Simulation summary

When BaMg2AuZn (I4mm) is calculated with PET-MAD-S 1.6 (machine-learned potential), the enthalpy of formation is -0.43 eV/atom.

When FeSeS (P2/m) is calculated with r2SCAN, the enthalpy of formation is -0.36 eV/atom.

We ran HSEsol on KInSb4 (Pnma) and found that its enthalpy of formation is -0.26 eV/atom.

When Hf2FePd9 (P-3m1) is calculated with MACE-MPA-0 (machine-learned potential) (remark: not the ground state), the enthalpy of formation is -0.62 eV/atom.

We ran HSE06 on BaPtZn (P6_3/mmc) and found that its enthalpy of formation is -0.72 eV/atom.

When LaScPt2Ge2 (P-3m1) is calculated with PBEsol, the enthalpy of formation is -1.13 eV/atom.

When V2FePt6 (P-62m) is calculated with r2SCAN, the enthalpy of formation is -0.43 eV/atom.

When Ca2Ru3O8 (C2/m) is calculated with r2SCAN, the enthalpy of formation is -1.84 eV/atom.

We ran HSE06 on Nb3Ru (Immm) (remark: doubtful: it includes the strain energy of another functional's geometry) and found that its enthalpy of formation is -0.30 eV/atom.

We ran LDA on Y3ScAg2 (P4/mmm) (remark: doubtful: it includes the strain energy of another functional's geometry) and found that its enthalpy of formation is -0.21 eV/atom.

When Ba3ScNb2O9 (P-3m1) is calculated with r2SCAN, the enthalpy of formation is -3.31 eV/atom.

When KLaVS4 (P-1) is calculated with r2SCAN+rVV10, the enthalpy of formation is -1.68 eV/atom.

When MgLa2TiO6 (R-3) is calculated with RPA@r2SCAN, the enthalpy of formation is -3.51 eV/atom.

When Fe3Ni12Pt (P4/mmm) is calculated with r2SCAN, the enthalpy of formation is -0.11 eV/atom.

When Rb2GaO2F (Pna2_1) is calculated with r2SCAN, the enthalpy of formation is -2.17 eV/atom.

When Cd3S2Cl2 (I213) is calculated with r2SCAN+rVV10, the enthalpy of formation is -0.99 eV/atom.

We ran r2SCAN+rVV10 on C22H28N2O2S2 (C2) and found that its enthalpy of formation is -0.10 eV/atom.

When HfCuGe (I4/mmm) is calculated with r2SCAN, the enthalpy of formation is -0.55 eV/atom.

When VMoO5 (P4/n) is calculated with LAK, the enthalpy of formation is -2.42 eV/atom.

We ran r2SCAN on RaBe2H6 (C2/c) and found that its enthalpy of formation is -0.31 eV/atom.

When Zr4CN3 (P4/mmm) is calculated with PBEsol, the enthalpy of formation is -1.71 eV/atom.

We ran r2SCAN+U on Cu3Mn3O8 (P4_32_12) and found that its enthalpy of formation is -1.45 eV/atom.

When Ti6Mn4CoPd (I4/mmm) is calculated with r2SCAN, the enthalpy of formation is -0.26 eV/atom.

When Ba2AgP (R3m) is calculated with SCAN, the enthalpy of formation is -0.78 eV/atom.

When KCO3 (R-3c) is calculated with LDA (remark: doubtful: it includes the strain energy of another functional's geometry), the enthalpy of formation is -1.56 eV/atom.

When FrLi2Cl3 (Pbcn) is calculated with r2SCAN+rVV10, the enthalpy of formation is -2.18 eV/atom.

When GaAl2N2As (P3m1) is calculated with AM05 (remark: doubtful: it includes the strain energy of another functional's geometry), the enthalpy of formation is -0.58 eV/atom.

When PbRh2(SeO3)4 (P1) is calculated with r2SCAN, the enthalpy of formation is -0.92 eV/atom.

We ran r2SCAN on Zr4VMn6Si (P-3m1) and found that its enthalpy of formation is -0.28 eV/atom.

We ran r2SCAN+rVV10 on NbRuWTe6 (Pmn2_1) and found that its enthalpy of formation is -0.29 eV/atom.

We ran LDA on LuSbO4 (P2/c) (remark: doubtful: it includes the strain energy of another functional's geometry) and found that its enthalpy of formation is -2.71 eV/atom.

When Ba8Au2Ge (Cm) is calculated with r2SCAN, the enthalpy of formation is -0.40 eV/atom.